| Crystal | Space group | Theory | Result |
|---|---|---|---|
| Mg₂AgZn | No. 123 | r2SCAN | main component Vzz of the EFG tensor at Zn 0.12 ×10²¹ V/m²; (Vxx − Vyy)/Vzz at the Zn site 0.00; size of the Zn NMR quadrupolar coupling CQ 0.344 MHz; highest ν_NQR(Zn) 0.103 MHz |
| Sc₃IrGa₂AlGe₂ | No. 38 | r2SCAN | main component Vzz of the EFG tensor at Ga -8.59 ×10²¹ V/m²; (Vxx − Vyy)/Vzz at the Ga site 0.52; size of the Ga NMR quadrupolar coupling CQ 35.5 MHz; highest ν_NQR(Ga) 18.5 MHz; main component Vzz of the EFG tensor at Al -3.33 ×10²¹ V/m²; (Vxx − Vyy)/Vzz at the Al site 0.44 |
| Ni₆Al₃Si | No. 11 | r2SCAN | main component Vzz of the EFG tensor at Si -1.03 ×10²¹ V/m²; (Vxx − Vyy)/Vzz at the Si site 0.38 |
| SrPt2Au10 | Fmmm | r2SCAN | main component Vzz of the EFG tensor at Sr -2.23 ×10²¹ V/m²; (Vxx − Vyy)/Vzz at the Sr site 0.86; size of the Sr NMR quadrupolar coupling CQ 16.4 MHz; highest ν_NQR(Sr) 2.57 MHz |